{"compound": "Sc2O3 glass", "system": "H_i", "method": "HSE06", "remark": "this method missed its lab check; a learned potential made the glass", "standard deviation of the vertical 0 → +1 trap level above the valence band edge, taken over sites [eV]": 0.52, "standard deviation of the vertical -1 → 0 trap level above the valence band edge, taken over sites [eV]": 0.20}
{"compound": "Ni2GaGe3", "space_group": "C222_1, orthorhombic", "method": "r2SCAN", "occupation n_4s per Ge atom": 1.4, "occupied Ge 4s band center relative to the Fermi level [eV]": -8.91, "occupation n_4p per Ge atom": 2.7, "occupied Ge 4p band center relative to the Fermi level [eV]": -4.33}
{"compound": "MnFe6Co4Al", "space_group": "Pmm2", "method": "r2SCAN", "ρ [g cm⁻³]": 7.65, "energy relative to competing phases [meV/atom]": 26, "cohesive energy of the solid [eV per atom]": 4.68, "total density of states (TDOS) at EF [per eV per atom]": 0.30}
{"compound": "La4ReBr5", "space_group": "C2/m, monoclinic", "method": "r²SCAN+rVV10", "ε2 at 3 eV excluding the intraband (Drude) term": 6.2, "ε2 at 5 eV excluding the intraband (Drude) term": 4.1}